Pr3O4Br in Cmcm, element: O, site: O2 | BSE on r2SCAN | energy of the first O K-edge peak below the conduction band minimum (BSE): 0.6 eV | oxygen K-edge XANES linear dichroic signal: 1.83 Mb